{"compound": "Ga3Ni12Ru", "space_group": "No. 123", "method": "PBEsol", "volume of the conventional unit cell [Å³]": 176.2, "number of atoms in the cell": 16}
{"compound": "ZrPr2O2", "space_group": "No. 139", "method": "PBEsol", "remark": "doubtful: the cells may be in different spin or electronic states, so their differences needn't come from the stated change", "cell volume V (Z = 2) [Å³]": 209.2}
{"compound": "CoNdGe", "space_group": "No. 129", "method": "r²SCAN", "cell volume [Å³]": 120.8, "number of formula units Z": 2}
{"compound": "Mo5NbTa4", "space_group": "No. 123", "method": "r²SCAN", "unit-cell volume [Å³]": 166.5, "number of atoms in the cell": 10, "volume per atom [Å³]": 16.65}
{"compound": "ZnCuCeP2", "space_group": "No. 156", "method": "PBE", "unit cell volume (Z = 1) [Å³]": 93.39}
{"compound": "CoAsS", "space_group": "No. 31", "method": "PET-OMat-S (machine-learned potential)", "conventional cell volume (Z = 2) [Å³]": 89.74}
{"compound": "Hg4Zn2Se3S3", "space_group": "No. 1", "method": "PBEsol", "unit cell volume [Å³]": 295.9, "number of formula units Z": 1, "volume per atom [Å³]": 24.66}
{"compound": "Zn5Au4", "space_group": "No. 139", "method": "PBEsol", "unit cell volume (Z = 2) [Å³]": 275.1, "volume per atom [Å³]": 15.28}
{"compound": "Pd2LaCaP2", "space_group": "No. 12", "method": "PET-MAD-S 1.6 (machine-learned potential)", "conventional cell volume (12 atoms) [Å³]": 244.5}
{"compound": "Ca3BN3", "space_group": "No. 123", "method": "MACE-MPA-0 (machine-learned potential)", "conventional cell volume [Å³]": 104.0, "number of atoms in the cell": 7}
{"compound": "Li2MoO4", "space_group": "R-3", "method": "r2SCANh", "unit cell volume (hexagonal axes) [Å³]": 1682, "number of formula units Z": 18, "volume per atom [Å³]": 13.35}
{"compound": "NbAlSr2O6", "space_group": "No. 225", "method": "r2SCAN+D4", "unit-cell volume [Å³]": 469.6, "number of atoms in the cell": 40}
{"compound": "Nb2Ta4C2N", "space_group": "No. 1", "method": "PBEsol", "cell volume V [Å³]": 121.2, "number of atoms in the cell": 9}
{"compound": "BiLaS", "space_group": "No. 129", "method": "r²SCAN", "unit cell volume (Z = 2) [Å³]": 168.9}
{"compound": "Ir3Si4", "space_group": "No. 62", "method": "r²SCAN", "volume of the unit cell [Å³]": 406.3, "number of atoms in the cell": 28}
{"compound": "ZnSnSbBi", "space_group": "No. 160", "method": "PET-OMat-S (machine-learned potential)", "volume of the unit cell (hexagonal axes) [Å³]": 414.7, "number of formula units Z": 3}
{"compound": "CoMgO3", "space_group": "No. 148", "method": "r²SCAN", "cell volume (hexagonal axes, Z = 6) [Å³]": 279.0, "volume per atom [Å³]": 9.301}
{"compound": "Fr3Pu2Cl8", "space_group": "P-1", "method": "r2SCAN+U", "volume of the conventional unit cell (13 atoms) [Å³]": 523.5}
{"compound": "CrLa2CaO6", "space_group": "No. 148", "method": "MACE-MPA-0 (machine-learned potential)", "cell volume V (hexagonal axes, 30 atoms) [Å³]": 406.7}
{"compound": "VGaO4", "space_group": "No. 13", "method": "PET-MAD-S 1.6+D3(BJ) (machine-learned potential)", "unit-cell volume [Å³]": 114.8, "number of atoms in the cell": 12}
{"compound": "Ba2BH4As", "space_group": "No. 160", "method": "r2SCAN+D3", "unit cell volume (hexagonal axes) [Å³]": 454.3, "number of atoms in the cell": 24}
{"compound": "HfSSe", "space_group": "No. 8", "method": "vdW-DF3-opt2", "conventional cell volume [Å³]": 705.6, "number of formula units Z": 10, "volume per atom [Å³]": 23.52}
{"compound": "Ag5CuGe2", "space_group": "Pm", "method": "PBEsol", "unit cell volume (Z = 1) [Å³]": 128.7}
{"compound": "NiAs-type CrSb", "method": "PET-OMat-S (machine-learned potential)", "unit cell volume [Å³]": 82.05, "number of atoms in the cell": 4}